With LDA+U, we obtain for Pu2SOCl2 (P-4m2) a calculated Eg of 1.60 eV.

Calculations on Hf3Ti3CoAs2 (P-62m) with r2SCAN meta-GGA yield a bulk modulus B of 151 GPa.

With r2SCAN+rVV10, we obtain for orthorhombic intermetallic Co2Ni2Ga3Hg (Fmmm) (remark: doubtful: it includes the strain energy of another functional's geometry) a ΔE_mix vs. P4/mmm CoNiGa2 and P4/mmm CoNiHg2 of 89.66 meV per atom.

With r2SCAN+rVV10, we obtain for amorphous Si72Zr21Al7 oxynitride with 72% N (remark: a learned potential made the glass) a Cahill-Watson-Pohl minimum thermal conductivity at T = 300 K of 1.4 W m⁻¹ K⁻¹, a Cahill–Pohl κ_min in the high-temperature limit of 1.8 W m⁻¹ K⁻¹, a longitudinal sound velocity of 7.88 km s⁻¹ and a transverse elastic wave velocity of 4.43 km s⁻¹.

Calculations on holes in karrooite (MgTi2O5) (Cmcm) with HSE06 with spin–orbit coupling yield a thermoelectric power (TEP) at 900 K with doping of 1e+18 per cubic centimetre of 844 μV K⁻¹, a thermoelectric power (TEP) at 900 K with doping of 1e+19 per cubic centimetre of 646 μV K⁻¹, a thermoelectric power (TEP) at 900 K with doping of 1e+20 per cubic centimetre of 448 μV K⁻¹ and a thermoelectric power (TEP) at 900 K with doping of 1e+21 per cubic centimetre of 256 μV K⁻¹.

With r2SCAN meta-GGA, we obtain for Mg3Rh2Zn4 (C2/m) a G of 38.7 GPa, an elastic modulus (E) of 103 GPa, a Poisson's coefficient ν of 0.33, a mass per unit volume of 6.71 g/cm3, a bulk modulus −V(∂P/∂V) of 102 GPa and an A^U of 4.4.

Calculations on the (0 0 1) facet of orthorhombic CeRu2B2 (cerium ruthenium boride) (Fddd) (Ru termination above CeB2) with r2SCAN meta-GGA yield a site-projected magnetic moment of the outermost Ce atoms of 0.02 μB.

With r2SCAN+rVV10 shifted to the HSE06 gap, we obtain for monoclinic K2AcPuSe4 (potassium actinium plutonium selenide) (P2/m) a long-wavelength refractive index of 2.14, an electronic dielectric constant of 4.60, a refractive index at 589 nm of 2.24, a static electronic birefringence of 0.155, a birefringence at 589 nm of 0.206 and a threshold energy for direct absorption of 1 per micrometer of 2.85 eV.